RhPbS (P2$_1$/c)
functional: SCAN
unit cell volume: 234.9 Å³
number of formula units Z: 4
volume per atom: 19.57 Å³

Ag2Al2SeS3 (C2)
functional: B3LYP
unit-cell volume: 370.9 Å³
number of atoms in the cell: 16
volume per atom: 23.18 Å³

Li$_4$GeIrO$_6$ (C2)
functional: r2SCAN
unit cell volume: 211.9 Å³
number of atoms in the cell: 24

Ca$_2$Ir$_5$Si$_4$ (Fmmm)
functional: r2SCAN
cell volume (Z = 4): 759.9 Å³